PbMgSe2 (space group Amm2) by r2SCAN+rVV10 -> volume per atom 26.2 Å3/atom